{"formula": "monoclinic Sc3Zr8", "sg": "C2/m", "xc": "r2SCAN", "Sc 3d electron count per atom (filled states)": 1.7, "centroid of the occupied Sc 3d PDOS (E_F = 0) [eV]": -1.22, "Zr 4d electron count per atom (filled states)": 3.2, "centroid of the occupied Zr 4d PDOS (E_F = 0) [eV]": -1.28}
{"formula": "tetragonal BaIr2GeP", "sg": "I4mm", "xc": "r2SCAN", "Ge 4p electron count per atom (filled states)": 3.1, "centroid of the occupied Ge 4p PDOS (E_F = 0) [eV]": -3.76, "P 3p electron count per atom (filled states)": 3.7, "centroid of the occupied P 3p PDOS (E_F = 0) [eV]": -5.14}
{"formula": "tetragonal Ba4ZrAs4", "sg": "P4_2/nmc", "xc": "r2SCAN+rVV10", "Ba 5p electron count per atom (filled states)": 6.0, "band center ε_5p − E_VBM of occupied Ba states [eV]": -13.23, "Zr 4d electron count per atom (filled states)": 3.0, "As 4s electron count per atom (filled states)": 1.7, "band center ε_4s − E_VBM of occupied As states [eV]": -9.26, "As 4p electron count per atom (filled states)": 4.6}
{"formula": "hexagonal HoAuSn", "sg": "P6_3mc", "xc": "r2SCAN", "Ho 5d electron count per atom (filled states)": 2.2, "centroid of the occupied Ho 5d PDOS (E_F = 0) [eV]": -3.23, "Au 5d electron count per atom (filled states)": 9.5, "centroid of the occupied Au 5d PDOS (E_F = 0) [eV]": -5.77, "Sn 5s electron count per atom (filled states)": 1.4, "centroid of the occupied Sn 5s PDOS (E_F = 0) [eV]": -8.41}
{"formula": "orthorhombic Sc8Zr", "sg": "Fmm2", "xc": "r2SCAN", "Sc 3d electron count per atom (filled states)": 1.8, "centroid of the occupied Sc 3d PDOS (E_F = 0) [eV]": -0.92, "Zr 4d electron count per atom (filled states)": 3.4, "centroid of the occupied Zr 4d PDOS (E_F = 0) [eV]": -1.01}
{"formula": "Ag2WO2F4", "sg": "Pbcn", "xc": "r2SCAN", "Ag 4d electron count per atom (filled states)": 9.9, "band center ε_4d − E_VBM of occupied Ag states [eV]": -0.95, "W 5d electron count per atom (filled states)": 3.0, "band center ε_5d − E_VBM of occupied W states [eV]": -5.37, "O 2p electron count per atom (filled states)": 4.7, "band center ε_2p − E_VBM of occupied O states [eV]": -3.38}
{"formula": "Cu2Ti3W(PO4)6", "sg": "P1", "xc": "r2SCAN+U", "Cu 3d electron count per atom (filled states)": 9.7, "band center ε_3d − E_VBM of occupied Cu states [eV]": -0.55, "Ti 3d electron count per atom (filled states)": 1.9, "band center ε_3d − E_VBM of occupied Ti states [eV]": -6.12, "W 5d electron count per atom (filled states)": 3.5, "band center ε_5d − E_VBM of occupied W states [eV]": -4.59}
{"formula": "orthorhombic Y2Zn2In3", "sg": "Cmcm", "xc": "r2SCAN", "In 5p electron count per atom (filled states)": 2.7, "centroid of the occupied In 5p PDOS (E_F = 0) [eV]": -2.51}
{"formula": "Rh2PtSn4", "sg": "C2/m", "xc": "r2SCAN", "Rh 4d electron count per atom (filled states)": 8.5, "centroid of the occupied Rh 4d PDOS (E_F = 0) [eV]": -2.42, "Pt 5d electron count per atom (filled states)": 9.1, "centroid of the occupied Pt 5d PDOS (E_F = 0) [eV]": -3.48, "Sn 5s electron count per atom (filled states)": 1.4, "centroid of the occupied Sn 5s PDOS (E_F = 0) [eV]": -7.39}
{"formula": "tetragonal SrPdGeSi2", "sg": "I4mm", "xc": "r2SCAN", "Pd 4d electron count per atom (filled states)": 9.3, "centroid of the occupied Pd 4d PDOS (E_F = 0) [eV]": -4.28, "Ge 4s electron count per atom (filled states)": 1.5, "centroid of the occupied Ge 4s PDOS (E_F = 0) [eV]": -8.71, "Ge 4p electron count per atom (filled states)": 3.0, "centroid of the occupied Ge 4p PDOS (E_F = 0) [eV]": -3.48}
{"formula": "monoclinic Ca2AlRhO6", "sg": "P2_1/c", "xc": "r2SCAN", "Al 3p electron count per atom (filled states)": 0.6, "centroid of the occupied Al 3p PDOS (E_F = 0) [eV]": -4.87, "Rh 4d electron count per atom (filled states)": 6.7, "centroid of the occupied Rh 4d PDOS (E_F = 0) [eV]": -4.30, "O 2p electron count per atom (filled states)": 5.1, "centroid of the occupied O 2p PDOS (E_F = 0) [eV]": -3.08}
{"formula": "hexagonal Y2Mn12P7", "sg": "P-6", "xc": "r2SCAN", "Y 4d electron count per atom (filled states)": 2.4, "centroid of the occupied Y 4d PDOS (E_F = 0) [eV]": -3.28, "Mn 3d electron count per atom (filled states)": 5.8, "centroid of the occupied Mn 3d PDOS (E_F = 0) [eV]": -2.78, "P 3p electron count per atom (filled states)": 4.0, "centroid of the occupied P 3p PDOS (E_F = 0) [eV]": -4.78}
{"formula": "monoclinic InAl", "sg": "P2_1/m", "xc": "r2SCAN", "In 5s electron count per atom (filled states)": 1.2, "centroid of the occupied In 5s PDOS (E_F = 0) [eV]": -4.91, "In 5p electron count per atom (filled states)": 1.8, "centroid of the occupied In 5p PDOS (E_F = 0) [eV]": -3.77, "Al 3p electron count per atom (filled states)": 1.9, "centroid of the occupied Al 3p PDOS (E_F = 0) [eV]": -4.32}
{"formula": "ScCoCu", "sg": "Imma", "xc": "r2SCAN", "Sc 3d electron count per atom (filled states)": 1.9, "centroid of the occupied Sc 3d PDOS (E_F = 0) [eV]": -2.17, "Co 3d electron count per atom (filled states)": 7.9, "centroid of the occupied Co 3d PDOS (E_F = 0) [eV]": -2.20, "Cu 3d electron count per atom (filled states)": 9.7, "centroid of the occupied Cu 3d PDOS (E_F = 0) [eV]": -3.55}
{"formula": "tetragonal Sr2ZnGe2O7", "sg": "P-42_1m", "xc": "r2SCAN", "O 2p electron count per atom (filled states)": 5.2, "band center ε_2p − E_VBM of occupied O states [eV]": -1.96}
{"formula": "TiPdZn", "sg": "I4mm", "xc": "r2SCAN", "Ti 3d electron count per atom (filled states)": 3.0, "centroid of the occupied Ti 3d PDOS (E_F = 0) [eV]": -2.02, "Pd 4d electron count per atom (filled states)": 9.3, "centroid of the occupied Pd 4d PDOS (E_F = 0) [eV]": -3.90, "Zn 3d electron count per atom (filled states)": 9.9, "centroid of the occupied Zn 3d PDOS (E_F = 0) [eV]": -7.74}
{"formula": "trigonal Hf3SnCN", "sg": "P-3m1", "xc": "r2SCAN", "Hf 5d electron count per atom (filled states)": 2.8, "centroid of the occupied Hf 5d PDOS (E_F = 0) [eV]": -3.56, "Sn 5s electron count per atom (filled states)": 1.4, "centroid of the occupied Sn 5s PDOS (E_F = 0) [eV]": -8.07, "Sn 5p electron count per atom (filled states)": 2.7, "centroid of the occupied Sn 5p PDOS (E_F = 0) [eV]": -3.72}
{"formula": "monoclinic Tl2AgMnBr6", "sg": "C2/m", "xc": "r2SCAN+U+rVV10", "Tl 6s electron count per atom (filled states)": 2.0, "centroid of the occupied Tl 6s PDOS (E_F = 0) [eV]": -3.78, "Tl 6p electron count per atom (filled states)": 0.8, "Ag 4d electron count per atom (filled states)": 9.7, "centroid of the occupied Ag 4d PDOS (E_F = 0) [eV]": -3.22, "Mn 3d electron count per atom (filled states)": 5.2}
{"formula": "tetragonal Ti2VPtC", "sg": "P4/mmm", "xc": "r2SCAN", "Ti 3d electron count per atom (filled states)": 2.8, "centroid of the occupied Ti 3d PDOS (E_F = 0) [eV]": -2.22, "V 3d electron count per atom (filled states)": 3.8, "centroid of the occupied V 3d PDOS (E_F = 0) [eV]": -1.86, "Pt 5d electron count per atom (filled states)": 8.9, "centroid of the occupied Pt 5d PDOS (E_F = 0) [eV]": -3.41}
{"formula": "orthorhombic Sc7SiS5", "sg": "Cmcm", "xc": "r2SCAN", "Sc 3d electron count per atom (filled states)": 2.0, "centroid of the occupied Sc 3d PDOS (E_F = 0) [eV]": -2.88, "Si 3p electron count per atom (filled states)": 3.4, "centroid of the occupied Si 3p PDOS (E_F = 0) [eV]": -2.41, "S 3p electron count per atom (filled states)": 4.8, "centroid of the occupied S 3p PDOS (E_F = 0) [eV]": -5.48}
{"formula": "tetragonal Sc4NiZn3", "sg": "P4/mmm", "xc": "r2SCAN", "Sc 3d electron count per atom (filled states)": 2.1, "centroid of the occupied Sc 3d PDOS (E_F = 0) [eV]": -1.71, "Ni 3d electron count per atom (filled states)": 8.9, "centroid of the occupied Ni 3d PDOS (E_F = 0) [eV]": -2.05, "Zn 3d electron count per atom (filled states)": 9.9, "centroid of the occupied Zn 3d PDOS (E_F = 0) [eV]": -7.26}
{"formula": "Ta2CrMn", "sg": "Fm-3m", "xc": "r2SCAN", "Ta 5d electron count per atom (filled states)": 4.0, "centroid of the occupied Ta 5d PDOS (E_F = 0) [eV]": -2.37, "Cr 3d electron count per atom (filled states)": 5.3, "centroid of the occupied Cr 3d PDOS (E_F = 0) [eV]": -1.51, "Mn 3d electron count per atom (filled states)": 5.9, "centroid of the occupied Mn 3d PDOS (E_F = 0) [eV]": -1.71}
{"formula": "orthorhombic LaYRh2In4", "sg": "Amm2", "xc": "r2SCAN", "Rh 4d electron count per atom (filled states)": 8.4, "centroid of the occupied Rh 4d PDOS (E_F = 0) [eV]": -2.36, "In 5s electron count per atom (filled states)": 1.0, "centroid of the occupied In 5s PDOS (E_F = 0) [eV]": -6.12, "In 5p electron count per atom (filled states)": 2.1, "centroid of the occupied In 5p PDOS (E_F = 0) [eV]": -2.85}
{"formula": "monoclinic Tb4Mg3Co2", "sg": "P2/m", "xc": "r2SCAN", "Tb 5d electron count per atom (filled states)": 2.5, "centroid of the occupied Tb 5d PDOS (E_F = 0) [eV]": -1.53, "Co 3d electron count per atom (filled states)": 7.9, "centroid of the occupied Co 3d PDOS (E_F = 0) [eV]": -1.93}
{"formula": "tetragonal ThNi2Si2", "sg": "I4/mmm", "xc": "r2SCAN", "Si 3p electron count per atom (filled states)": 2.9, "centroid of the occupied Si 3p PDOS (E_F = 0) [eV]": -3.48}
{"formula": "tetragonal Y2NiCu3Ge4", "sg": "P-4m2", "xc": "r2SCAN", "Y 4d electron count per atom (filled states)": 2.2, "centroid of the occupied Y 4d PDOS (E_F = 0) [eV]": -2.76, "Ni 3d electron count per atom (filled states)": 8.9, "centroid of the occupied Ni 3d PDOS (E_F = 0) [eV]": -1.86, "Cu 3d electron count per atom (filled states)": 9.7, "centroid of the occupied Cu 3d PDOS (E_F = 0) [eV]": -3.83}
{"formula": "BaAg3Ga2", "sg": "Cmcm", "xc": "r2SCAN", "Ga 4p electron count per atom (filled states)": 2.7, "centroid of the occupied Ga 4p PDOS (E_F = 0) [eV]": -2.98}
{"formula": "cubic MgRhPdZn", "sg": "F-43m", "xc": "r2SCAN", "Rh 4d electron count per atom (filled states)": 8.9, "centroid of the occupied Rh 4d PDOS (E_F = 0) [eV]": -1.77, "Pd 4d electron count per atom (filled states)": 9.6, "centroid of the occupied Pd 4d PDOS (E_F = 0) [eV]": -3.01, "Zn 3d electron count per atom (filled states)": 10, "centroid of the occupied Zn 3d PDOS (E_F = 0) [eV]": -6.81}
{"formula": "triclinic C10H12N2O8S2", "sg": "P-1", "xc": "r2SCAN+rVV10", "C 2p electron count per atom (filled states)": 2.8, "band center ε_2p − E_VBM of occupied C states [eV]": -4.43, "H 1s electron count per atom (filled states)": 0.7, "band center ε_1s − E_VBM of occupied H states [eV]": -5.69, "O 2p electron count per atom (filled states)": 4.7, "band center ε_2p − E_VBM of occupied O states [eV]": -2.78}
{"formula": "L10 martensite Ni2FeGa", "xc": "r2SCAN", "Ni 3d electron count per atom (filled states)": 8.9, "centroid of the occupied Ni 3d PDOS (E_F = 0) [eV]": -2.55, "Fe 3d electron count per atom (filled states)": 6.6, "centroid of the occupied Fe 3d PDOS (E_F = 0) [eV]": -3.72, "Ga 4s electron count per atom (filled states)": 1.3, "centroid of the occupied Ga 4s PDOS (E_F = 0) [eV]": -7.98}
{"formula": "BiGa2SbO8", "sg": "Cmmm", "xc": "r2SCAN", "Bi 6s electron count per atom (filled states)": 1.0, "band center ε_6s − E_VBM of occupied Bi states [eV]": -9.40, "Bi 6p electron count per atom (filled states)": 1.1, "band center ε_6p − E_VBM of occupied Bi states [eV]": -4.52, "Ga 4s electron count per atom (filled states)": 0.5, "band center ε_4s − E_VBM of occupied Ga states [eV]": -6.04}
{"formula": "rhombohedral Ba3PaO6", "sg": "R-3", "xc": "r2SCAN", "O 2p electron count per atom (filled states)": 5.0, "centroid of the occupied O 2p PDOS (E_F = 0) [eV]": -1.45}